Computed values

Cs₃LiMgGaAs₃(100) (Aem2)
functional: r²SCAN+rVV10
surface semi-local DFT ionization potential (IP): 1.43 eV
surface electron affinity (semilocal DFT): 0.25 eV